Computed values

[r²SCAN] antiperovskite Ti3TlC (remark: metallic, and in good metals electrons carry most of the heat): B/G = 1.90, longitudinal sound velocity = 5.81 km s⁻¹, transverse elastic wave velocity v_t = 3.23 km s⁻¹, average elastic wave velocity v_m = 3.60 km s⁻¹, T_Debye = 432 K, minimum lattice thermal conductivity κ_min = 1.1 W/mK
[r2SCAN+rVV10] orthorhombic BaYCuTe3 (Cmcm, orthorhombic): density ρ = 6.01 g cm⁻³, energy above the lowest-energy combination of other phases = -33 meV/atom, energy of cohesion = 4.50 eV per atom